Computed values

* MoN(10-10)/SrO(100): r2SCAN+rVV10 shortest distance across 2.05 Å
* Fm-3m Al(110) on R-3m CaGa2As2(11-20): r2SCAN+rVV10 shortest distance across 2.50 Å, interface dipole 0.594 eV
* P-62m TaN(11-20) on Fddd SrN6(001): r2SCAN+rVV10 shortest distance across 2.50 Å
* CoSi2(111)/ScAl3C3(0001): r2SCAN+rVV10 shortest distance across 2.78 Å, interface dipole 2.73 eV